Simulation summary

Q: What does r²SCAN give for NbCo$_{2}$Sb (space group No. 225)?
A: The R(589 nm) is 53.82 %, the refractive index at 589 nm is 5.559, the extinction coefficient at 589 nm is 2.266, the refractive index at 193 nm is 2.135 and the extinction coefficient at 193 nm is 2.311.